Within DFT (r2SCAN), MnTa4C2S4 (space group P2/m) is found to have a Fermi-level density of states of 0.26 per eV per atom.